Calculations on tetragonal Co9PtNi2 [#123] with PBEsol (remark: another spin order may be lower) yield a net moment of 16.58 μB/formula unit.
With r²SCAN, we obtain for ZrIrSn [F-43m] a magnetic moment of 0.00 μB per formula unit.
Calculations on rhombohedral Li2GeMoO6 [#146] with r2SCAN+rVV10 yield a magnetic moment of 0.00 μB/formula unit.
With r²SCAN, we obtain for Zn9Ga4Te11 [Cm] a magnetic moment of 0.00 μB/formula unit.
Calculations on TaWIr3Co3 [Amm2] with mTASK (remark: another spin order may be lower) yield a total magnetic moment of 3.08 μB per formula unit.
Calculations on triclinic Li2Bi2SiTe5 [#1] with r2SCAN+D4 yield a magnetic moment of 0.00 μB/formula unit.
With optB86b-vdW, we obtain for rhombohedral ScSbS3 [#160] a magnetic moment of 0.00 μB per formula unit.
Calculations on rhombohedral RbPF6 [#148] with r2SCAN0 yield a net moment per formula unit of 0.00 μB.